Simulation summary

Task: estimate the r2SCAN meta-GGA result for Y₂Pt₉Zn (P4/mmm).
Answer: volume-specific absorption cross-section σ_abs/V of a small sphere in H₂O (400–700 nm) 9.9 μm²/μm³ and volume-specific absorption cross-section σ_abs/V of a small sphere in H₂O (700–1350 nm) 5.7 μm²/μm³

Q: What does r2SCAN meta-GGA give for Mg₂AuGa₂ (C2/m)?
A: The volume-specific absorption cross-section σ_abs/V of a small sphere in H₂O (400–700 nm) is 12 μm²/μm³ and the volume-specific absorption cross-section σ_abs/V of a small sphere in H₂O (700–1350 nm) is 3.8 μm²/μm³.

Q: What does r2SCAN meta-GGA give for ordered Ba₀.₇₅Sr₀.₂₅Zn (P4/mmm)?
A: The volume-specific absorption cross-section σ_abs/V of a small sphere in H₂O (400–700 nm) is 39 μm²/μm³ and the volume-specific absorption cross-section σ_abs/V of a small sphere in H₂O (700–1350 nm) is 7.6 μm²/μm³.

Q: What does r2SCAN meta-GGA give for Ca2IrAu (P4/mmm)?
A: The volume-specific absorption cross-section σ_abs/V of a small sphere in H₂O (400–700 nm) is 26 μm²/μm³ and the volume-specific absorption cross-section σ_abs/V of a small sphere in H₂O (700–1350 nm) is 4.5 μm²/μm³.

Task: estimate the r2SCAN meta-GGA result for YPd₁₄Sb (P4/mmm).
Answer: volume-specific absorption cross-section σ_abs/V of a small sphere in H₂O (400–700 nm) 19 μm²/μm³ and volume-specific absorption cross-section σ_abs/V of a small sphere in H₂O (700–1350 nm) 4.3 μm²/μm³

Task: estimate the r2SCAN meta-GGA result for ordered Mg₃.₅Zn₀.₅Pd (P3m1).
Answer: volume-specific absorption cross-section σ_abs/V of a small sphere in H₂O (400–700 nm) 18 μm²/μm³ and volume-specific absorption cross-section σ_abs/V of a small sphere in H₂O (700–1350 nm) 3.0 μm²/μm³

Task: estimate the r2SCAN meta-GGA result for Na₂Li₅Sn₄ (R3̄m).
Answer: volume-specific absorption cross-section σ_abs/V of a small sphere in H₂O (400–700 nm) 13 μm²/μm³ and volume-specific absorption cross-section σ_abs/V of a small sphere in H₂O (700–1350 nm) 9.9 μm²/μm³

Q: What does r2SCAN meta-GGA give for BaSr2Ag2Sn2 (R-3m)?
A: The volume-specific absorption cross-section σ_abs/V of a small sphere in H₂O (400–700 nm) is 16 μm²/μm³ and the volume-specific absorption cross-section σ_abs/V of a small sphere in H₂O (700–1350 nm) is 2.3 μm²/μm³.

Task: estimate the r2SCAN meta-GGA result for ScNiIrSi₃ (I4/mmm).
Answer: volume-specific absorption cross-section σ_abs/V of a small sphere in H₂O (400–700 nm) 13 μm²/μm³ and volume-specific absorption cross-section σ_abs/V of a small sphere in H₂O (700–1350 nm) 6.5 μm²/μm³

Q: What does r2SCAN meta-GGA give for Mg₅Si₃ (P4/ncc)?
A: The volume-specific absorption cross-section σ_abs/V of a small sphere in H₂O (400–700 nm) is 8.1 μm²/μm³ and the volume-specific absorption cross-section σ_abs/V of a small sphere in H₂O (700–1350 nm) is 4.5 μm²/μm³.

Task: estimate the r2SCAN meta-GGA result for ordered Ba₀.₇₅Sr₀.₂₅B₆ (P4/mmm).
Answer: volume-specific absorption cross-section σ_abs/V of a small sphere in H₂O (400–700 nm) 5.0 μm²/μm³ and volume-specific absorption cross-section σ_abs/V of a small sphere in H₂O (700–1350 nm) 0.10 μm²/μm³

Task: estimate the r2SCAN meta-GGA result for Np2Se5 (P42/nmc).
Answer: volume-specific absorption cross-section σ_abs/V of a small sphere in H₂O (400–700 nm) 20 μm²/μm³ and volume-specific absorption cross-section σ_abs/V of a small sphere in H₂O (700–1350 nm) 6.9 μm²/μm³

Q: What does r2SCAN meta-GGA give for ScTiCu₄GaAl (P4/mmm)?
A: The volume-specific absorption cross-section σ_abs/V of a small sphere in H₂O (400–700 nm) is 14 μm²/μm³ and the volume-specific absorption cross-section σ_abs/V of a small sphere in H₂O (700–1350 nm) is 6.5 μm²/μm³.

Task: estimate the r2SCAN meta-GGA result for Ti₃Co₂Au (P4/mmm).
Answer: volume-specific absorption cross-section σ_abs/V of a small sphere in H₂O (400–700 nm) 12 μm²/μm³ and volume-specific absorption cross-section σ_abs/V of a small sphere in H₂O (700–1350 nm) 6.3 μm²/μm³

Task: estimate the r2SCAN meta-GGA result for La₂Ir₄ZnSn₃ (P4̄m2).
Answer: volume-specific absorption cross-section σ_abs/V of a small sphere in H₂O (400–700 nm) 16 μm²/μm³ and volume-specific absorption cross-section σ_abs/V of a small sphere in H₂O (700–1350 nm) 5.3 μm²/μm³

Task: estimate the r2SCAN meta-GGA result for Sc₃Mg₃Ag₂ (Pmmm).
Answer: volume-specific absorption cross-section σ_abs/V of a small sphere in H₂O (400–700 nm) 26 μm²/μm³ and volume-specific absorption cross-section σ_abs/V of a small sphere in H₂O (700–1350 nm) 7.0 μm²/μm³

Task: estimate the r2SCAN meta-GGA result for Sc₂Ti₂Ge₂C (I4/mmm).
Answer: volume-specific absorption cross-section σ_abs/V of a small sphere in H₂O (400–700 nm) 13 μm²/μm³ and volume-specific absorption cross-section σ_abs/V of a small sphere in H₂O (700–1350 nm) 4.8 μm²/μm³

Task: estimate the r²SCAN+rVV10 result for SrZnSb₂ (I4/mmm).
Answer: volume-specific absorption cross-section σ_abs/V of a small sphere in H₂O (400–700 nm) 8.3 μm²/μm³ and volume-specific absorption cross-section σ_abs/V of a small sphere in H₂O (700–1350 nm) 11 μm²/μm³

Q: What does r2SCAN meta-GGA give for Ba₂Sn₂Ge (C2/m)?
A: The volume-specific absorption cross-section σ_abs/V of a small sphere in H₂O (400–700 nm) is 13 μm²/μm³ and the volume-specific absorption cross-section σ_abs/V of a small sphere in H₂O (700–1350 nm) is 5.1 μm²/μm³.

Q: What does r2SCAN meta-GGA give for Sc₆As₂Te₃Se (C2/m)?
A: The volume-specific absorption cross-section σ_abs/V of a small sphere in H₂O (400–700 nm) is 14 μm²/μm³ and the volume-specific absorption cross-section σ_abs/V of a small sphere in H₂O (700–1350 nm) is 13 μm²/μm³.

Task: estimate the r2SCAN meta-GGA result for AuBe₁₂ (I4/mmm).
Answer: volume-specific absorption cross-section σ_abs/V of a small sphere in H₂O (400–700 nm) 10 μm²/μm³ and volume-specific absorption cross-section σ_abs/V of a small sphere in H₂O (700–1350 nm) 6.8 μm²/μm³

Task: estimate the r²SCAN+rVV10 result for Sn8Sb3 (R-3m).
Answer: volume-specific absorption cross-section σ_abs/V of a small sphere in H₂O (400–700 nm) 4.9 μm²/μm³ and volume-specific absorption cross-section σ_abs/V of a small sphere in H₂O (700–1350 nm) 1.1 μm²/μm³

Task: estimate the r2SCAN meta-GGA result for Sr₂Rh₃PdSb₄ (P4̄m2).
Answer: volume-specific absorption cross-section σ_abs/V of a small sphere in H₂O (400–700 nm) 31 μm²/μm³ and volume-specific absorption cross-section σ_abs/V of a small sphere in H₂O (700–1350 nm) 7.1 μm²/μm³

Task: estimate the r2SCAN meta-GGA result for V6AlAs (Pm-3).
Answer: volume-specific absorption cross-section σ_abs/V of a small sphere in H₂O (400–700 nm) 10 μm²/μm³ and volume-specific absorption cross-section σ_abs/V of a small sphere in H₂O (700–1350 nm) 3.6 μm²/μm³

Q: What does r2SCAN meta-GGA give for SrMgCu2Zn2 (P-3m1)?
A: The volume-specific absorption cross-section σ_abs/V of a small sphere in H₂O (400–700 nm) is 22 μm²/μm³ and the volume-specific absorption cross-section σ_abs/V of a small sphere in H₂O (700–1350 nm) is 2.4 μm²/μm³.

Q: What does r2SCAN meta-GGA give for NbMo (Imma)?
A: The volume-specific absorption cross-section σ_abs/V of a small sphere in H₂O (400–700 nm) is 10 μm²/μm³ and the volume-specific absorption cross-section σ_abs/V of a small sphere in H₂O (700–1350 nm) is 3.7 μm²/μm³.

Q: What does r2SCAN meta-GGA give for ZrCuAu₂Zn₂ (P3̄m1)?
A: The volume-specific absorption cross-section σ_abs/V of a small sphere in H₂O (400–700 nm) is 19 μm²/μm³ and the volume-specific absorption cross-section σ_abs/V of a small sphere in H₂O (700–1350 nm) is 5.2 μm²/μm³.

Task: estimate the r2SCAN meta-GGA result for magnesium stannide (Pnma).
Answer: volume-specific absorption cross-section σ_abs/V of a small sphere in H₂O (400–700 nm) 6.7 μm²/μm³ and volume-specific absorption cross-section σ_abs/V of a small sphere in H₂O (700–1350 nm) 2.1 μm²/μm³

Task: estimate the r2SCAN meta-GGA result for LaRhPdP2 (P4/nmm).
Answer: volume-specific absorption cross-section σ_abs/V of a small sphere in H₂O (400–700 nm) 17 μm²/μm³ and volume-specific absorption cross-section σ_abs/V of a small sphere in H₂O (700–1350 nm) 7.9 μm²/μm³

Task: estimate the r2SCAN meta-GGA result for Mg₁₇Ga₁₂ (I4̄3m).
Answer: volume-specific absorption cross-section σ_abs/V of a small sphere in H₂O (400–700 nm) 5.7 μm²/μm³ and volume-specific absorption cross-section σ_abs/V of a small sphere in H₂O (700–1350 nm) 1.7 μm²/μm³

Task: estimate the r2SCAN meta-GGA result for Hf₂Ni₂Cu (Immm).
Answer: volume-specific absorption cross-section σ_abs/V of a small sphere in H₂O (400–700 nm) 15 μm²/μm³ and volume-specific absorption cross-section σ_abs/V of a small sphere in H₂O (700–1350 nm) 4.7 μm²/μm³

Task: estimate the r2SCAN meta-GGA result for CuAmOSe (P4/nmm).
Answer: volume-specific absorption cross-section σ_abs/V of a small sphere in H₂O (400–700 nm) 3.8 μm²/μm³ and volume-specific absorption cross-section σ_abs/V of a small sphere in H₂O (700–1350 nm) 4.9 μm²/μm³